Within PET-OMATPES (a learned potential that was trained on r²SCAN), at its own relaxed structure and not DFT's, B20 RuGe [P213] is found to have a cell volume V (8 atoms) of 114.6 Å³.

Within r²SCAN+D3(BJ)+SOC, Ta<sub>3</sub>Nb<sub>5</sub> [No. 123] is found to have a cell volume V of 141.9 Å³ and a number of atoms in the cell of 8.